Simulation summary

| Compound | Space group | Method | Unit cell volume (Z = 1) [Å³] | Volume per atom [Å³] |
|---|---|---|---|---|
| cubic MgO | Pm$\bar{3}$m | DFT-r2SCAN | 18.06 | 9.030 |